Computed values

cubic Nb$_{3}$W [Pm$\bar{3}$n, cubic] (strained +1.12% in shear between [001] and [110]) was studied in PET-OMat-S (machine-learned potential), where its minimum optical phonon frequency ω$_{min}$ at the Γ point (imaginary modes negative) equals 104.4 cm⁻¹.
SrHI2 [C2/m] was studied in HSE06, where its theoretical E$_{g}$ (direct) equals 5.08 eV, its theoretical SOC-corrected band gap equals 4.58 eV and its theoretical minimum vertical band gap in the presence of SOC equals 4.82 eV.
ZnAl2I8 [C2/m] was studied in r2SCAN+rVV10, where its average volume of zinc atoms by Bader partitioning equals 13.5 Å3, its average volume of aluminum atoms by Bader partitioning equals 6.8 Å3 and its average volume of iodine atoms by Bader partitioning equals 49.3 Å3.
Within r2SCAN with HSE06 band edges, a native Ge interstitial in orthorhombic LiCa$_{7}$Ge$_{3}$H$_{3}$ [Pnma, orthorhombic] is found to have a photoluminescence linewidth at 300 K for recombination of a conduction-band electron with the defect in charge state +1 of 0.28 eV.
rhombohedral Sr$_{2}$LiO$_{2}$I [R$\bar{3}$m, rhombohedral] was studied in HSEsol, where its theoretical electronic band gap equals 3.2 eV.
Within MACE-MPA-0 (machine-learned potential), trigonal CdTiTeO$_{6}$ [P312, trigonal] (remark: without LO-TO splitting) is found to have a highest phonon wavenumber at q = 0 (without LO–TO splitting) of 666 cm⁻¹.
S-site As in orthorhombic AgAlP$_{2}$S$_{6}$ [Fdd2, orthorhombic] (Wyck. 16b, frac. coords. 0.01 0.28 0.84) was studied in r2SCAN with HSE06 band edges, where its acceptor level (0/1-) above E$_{v}$ equals 1.56 eV and its acceptor level (0/1-) below E$_{c}$ equals 1.60 eV.
Within r2SCAN+rVV10, monoclinic Y$_{4}$SiTe$_{2}$S [P2/m, monoclinic] is found to have an atomic volume of 26 A^3/atom.
hexagonal La$_{6}$CoGa$_{2}$ [P$\bar{6}$2m, hexagonal] was studied in r2SCAN, where its magnitude of C$_{Q}$(Ga) equals 27.3 MHz and its highest ν$_{NQR}$(Ga) equals 13.6 MHz.
orthorhombic ZnGaON [Pmc2$_{1}$, orthorhombic] was studied in r2SCAN, where its bulk modulus B$_{0}$ equals 160 GPa.
Within r2SCAN, rhombohedral LuFe$_{2}$O$_{4}$ [R$\bar{3}$m, rhombohedral] is found to have an energy of cohesion of 5.93 eV atom⁻¹.
Within HSE06, Ge-site Sb in wurtz-stannite Ag$_{2}$CdGeS$_{4}$ is found to have a donor level (1+/0) above E$_{v}$ of 1.34 eV, a donor level (1+/0) below E$_{c}$ of 0.42 eV, an acceptor level (0/1-) above E$_{v}$ of 1.45 eV and an acceptor level (0/1-) below E$_{c}$ of 0.30 eV.
monoclinic Ba$_{3}$InP [C2/m, monoclinic] was studied in r2SCAN+rVV10, where its density equals 4.49 g/cc.
monoclinic LiN$_{3}$ [C2/m, monoclinic] was studied in revPBE+D3, where its shear modulus of a randomly oriented polycrystal equals 14.9 GPa, its isotropic Young's modulus equals 39.9 GPa, its isotropic Poisson's ratio equals 0.336, its stiffness matrix element C11 equals 67.0 GPa, its stiffness matrix element C12 equals 19.6 GPa and its stiffness matrix element C13 equals 17.7 GPa.
Within r2SCAN, orthorhombic Sr$_{5}$Ga$_{2}$ [Ibam, orthorhombic] is found to have a plasmonic figure of merit −ε′/ε″ at 633 nm of 0.36, an opaque-surface solar absorptance α$_{sol}$ of 44 %, a T$_{vis}$ of a 10 nm film of 31 %, an energy width ΔE of the hyperbolic window of 0.00 eV and an average interband ε₂ between 800 and 2500 nm of 29.
Within r2SCAN, tetragonal La$_{9}$InSn$_{2}$ [P4/mmm, tetragonal] is found to have a d$_{NN}$(La–La) of 3.56 Å, a minimum La–Sn interatomic distance of 3.56 Å and a minimum La–In interatomic distance of 3.58 Å.